r²SCAN predicts that Ag2SnSe2Te (Cmc21) has a volume of the unit cell of 714.3 Å³ and a number of formula units Z of 4.